Q: What does PBEsol give for Al1 Ge1 Y1 (I4$_1$md)?
A: The theoretical band gap E$_g$ is 0.00 eV.